- BaZn2P2 (P-3m1): r²SCAN hole mass (in the ab plane) 0.33 m_e, hole mass (along c) 0.71 m_e
- a-HfSiO4–Al3Sr interface: r²SCAN (remark: a learned potential made the glass) work function of the parted electrode 2.600 eV, unrelaxed work of separation 1.767 J/m²